According to r2SCAN-L, Zr6CuBi2 in P-62m has a unit-cell volume of 202.6 Å³, a number of formula units Z of 1 and a volume per atom of 22.52 Å³.